DFT results

r²SCAN+rVV10 gives amorphous Ta2O5–ZnO–TiO2 (60 mol% Ta2O5, 30.4 mol% ZnO, 9.6 mol% TiO2) (remark: a learned potential made the glass) a gravimetric density of 7.136 g/cm^3, a Young's modulus of 97.509 GPa, a mean cationic coordination number ⟨CN⟩ of 5.516, a mean bond distance of 1.973 angstrom and an energy of formation of -2.868 eV atom⁻¹. PBEsol gives a (010)-oriented surface of triclinic CuPbAsO4 (P-1, No. 2) (11.4 Å film) a surface ionisation energy of 5.67 eV. r2SCAN predicts that monoclinic Ba3ZnIrO6 (C2/c, No. 15) has a bulk modulus divided by modulus of rigidity of 4.00, a compressional wave velocity of 4.19 km/s, a v_t of 1.82 km/s, a mean acoustic wave velocity of 2.05 km/s, a characteristic Debye temperature Θ of 245 K and a minimum phonon thermal conductivity of 0.70 W/m·K. r2SCAN gives cubic RhIrCuSi (F-43m, No. 216) an absorption cross section per particle volume (C_abs/V) for a small sphere immersed in water, 400 to 700 nm of 17 μm²/μm³ and an absorption cross section per particle volume (C_abs/V) for a small sphere immersed in water, 700 to 1350 nm of 5.8 μm²/μm³. r²SCAN+rVV10 gives SiO2 (10-11) [P3221]/InBr (010) [Cmcm], coincidence cell 2 a minimum distance across the interface d_min of 2.10 angstrom. HSE06 gives the O_i defect in amorphous Ge33.33O66.67 (mean over sites) (remark: this method missed its lab check; a learned potential made the glass; often inside a band) a vertical charge transition level above the VBM, charge -1 to -2 of 5.62 eV and an E_C − E_t, vertical transition -1 → -2 of -0.39 eV. r2SCAN gives Zr4PN3 (P63/mmc) an unscreened Drude ħω_p of 2.83 eV, a minimum Drude plasma frequency over polarization directions of 2.69 eV, a lowest plasmon energy of 15.59 eV, a plasmonic figure of merit −ε′/ε″ at 633 nm of 0.96, a solar absorptance at zero transmittance of 32 % and a T_vis of a 10 nm film of 31 %. r²SCAN+rVV10 with HSE06 band edges predicts that the AgGaSe2 (103) [I-42d]/CuGaTe2 (103) [I-42d] interface (remark: not checked against measurements) has a VBO (film relative to the substrate) of -0.75 eV and a CBO (film relative to the substrate) of -0.56 eV.